{"formula": "YScB2O6", "sg": "P-1", "xc": "HSE06", "computed band gap [eV]": 6.30}
{"formula": "ZnIn2GeN4", "sg": "Fmm2", "xc": "HSE06", "computed band gap [eV]": 1.58}
{"formula": "Sr2MnO3", "sg": "Immm", "case": "-0.5% uniaxial strain along [010]", "xc": "PBEsol+DMFT", "computed band gap [eV]": 0.23}
{"formula": "GeSe0.208S1.792", "sg": "Fdd2", "case": "random alloy", "xc": "HSE06", "computed band gap [eV]": 3.16}
{"formula": "CsRuIO6", "sg": "P312", "xc": "HSE06", "computed band gap [eV]": 1.97}
{"formula": "niobium cobalt silicide NbCoSi", "sg": "P4/nmm", "xc": "HSE06", "computed band gap [eV]": 0.00}
{"formula": "SrMgGe2", "sg": "Pnma", "xc": "r²SCAN", "computed band gap [eV]": 0.00}
{"formula": "ordered FrNa0.5Li0.5Se", "sg": "P-4m2", "xc": "SOGGA11-X", "computed band gap [eV]": 4.35}
{"formula": "titanium vanadium nickel silicide TiVNiSi3", "sg": "Amm2", "xc": "LDA", "computed band gap [eV]": 0.00}
{"formula": "Tl3Mn2ScSe6", "sg": "C2/m", "xc": "HSE06", "computed band gap [eV]": 0.00}
{"formula": "rubidium europium chloride RbEuCl3", "sg": "R3c", "xc": "HSE06", "computed band gap [eV]": 3.06}
{"formula": "Cs-Sr-Bi compound CsSrBi", "sg": "P4/nmm", "case": "P = 2 GPa", "xc": "PBEsol+D3(BJ)", "computed band gap [eV]": 1.06}
{"formula": "PdPS", "sg": "Pbcn", "xc": "HSE06", "computed band gap [eV]": 1.81, "experiment": "band gap = 1.4 eV (single crystal, 300 to 450 K, thermal gap, twice the activation energy, resistivity vs temperature)"}
{"formula": "Ba(AsF6)(BF4)", "sg": "Pnma", "xc": "HSE06", "computed band gap [eV]": 8.15}
{"formula": "HfZr2Ni2Pd2As4", "sg": "Pm", "xc": "HSE06", "computed band gap [eV]": 0.00}
{"formula": "BaAgPS4", "sg": "I-4", "xc": "PBEsol+D3", "remark": "doubtful: it relaxed to a cell whose proportions differ from the given one's by over 8%", "computed band gap [eV]": 2.11}
{"formula": "rubidium iridium osmium oxide RbIrOsO6", "sg": "Imma", "xc": "HSE06", "computed band gap [eV]": 0.00}
{"formula": "ordered GaTe0.25Se0.25S0.5", "sg": "Cm", "case": "(100) biaxial strain, ε = +2%", "xc": "HSE06+D3(BJ)", "computed band gap [eV]": 1.24}
{"formula": "bismuth tantalum oxide Bi3TaO7", "sg": "C2221", "xc": "GW (G0W0@r2SCAN)", "computed band gap [eV]": 3.57}
{"formula": "ordered Ge0.75Si0.25C", "sg": "P-6m2", "case": "+2% strain along [11-20], no Poisson relaxation", "xc": "evGW@r2SCAN", "computed band gap [eV]": 2.14}
{"formula": "AsSeCl", "sg": "P3m1", "case": "(0001) biaxial strain, ε = -1.5%", "xc": "rVV10", "computed band gap [eV]": 1.04}
{"formula": "AlSiCN", "sg": "P3m1", "xc": "DD-r2SCANH", "computed band gap [eV]": 5.04}
{"formula": "HfFeZn4", "sg": "F-43m", "xc": "HISS", "remark": "doubtful: the gap is so narrow that the bands may be crossed or inverted", "computed band gap [eV]": 0.04}
{"formula": "thallium iron fluoride Tl2FeF5", "sg": "P4/mmm", "xc": "HSE06", "computed band gap [eV]": 4.19}